Calculated properties

According to HSE06 hybrid DFT, Mo3W5Cr (space group Imm2, orthorhombic) has a cell volume (Z = 2) of 273.9 Å³ and a volume per atom of 15.21 Å³.